Computed values

formula & space group & method & result \\
\hline
barium silver telluride BaAg$_{4}$Te$_{3}$ & P4/mmm & r²SCAN+rVV10 & Ag RMS displacement per axis at 298 K 0.212 Å; Ba RMS displacement per axis at 298 K 0.157 Å; Te RMS displacement per axis at 298 K 0.171 Å \\
calcium rhodium oxide Ca$_{4}$RhO$_{6}$ & R$\bar{3}$c & r2SCAN & Ca RMS displacement per axis at 298 K 0.080 Å; Rh RMS displacement per axis at 298 K 0.058 Å; O RMS displacement per axis at 298 K 0.085 Å \\
Ba6SbP3 & P21/m & r²SCAN+rVV10 & Ba RMS displacement per axis at 298 K 0.127 Å; Sb RMS displacement per axis at 298 K 0.121 Å; P RMS displacement per axis at 298 K 0.131 Å \\
GaBaTeO$_{6}$ & P$\bar{3}$1c & r2SCAN & Ba RMS displacement per axis at 298 K 0.104 Å; Ga RMS displacement per axis at 298 K 0.090 Å; Te RMS displacement per axis at 298 K 0.083 Å; O RMS displacement per axis at 298 K 0.107 Å \\
hexagonal lanthanum oxysulfide & P$\bar{3}$m1 & r2SCAN & La RMS displacement per axis at 298 K 0.069 Å; O RMS displacement per axis at 298 K 0.085 Å; S RMS displacement per axis at 298 K 0.083 Å \\
ScPSe$_{2}$S$_{2}$ & P$\bar{1}$ & r²SCAN+rVV10 & Sc RMS displacement per axis at 298 K 0.116 Å; P RMS displacement per axis at 298 K 0.110 Å; Se RMS displacement per axis at 298 K 0.127 Å; S RMS displacement per axis at 298 K 0.118 Å \\
pyrite-type manganese disulfide & - & r2SCAN & Mn RMS displacement per axis at 298 K 0.102 Å; S RMS displacement per axis at 298 K 0.089 Å \\
lithium tetrachloroaluminate & P2$_{1}$/c & r2SCAN & Li RMS displacement per axis at 298 K 0.221 Å; Al RMS displacement per axis at 298 K 0.160 Å; Cl RMS displacement per axis at 298 K 0.188 Å \\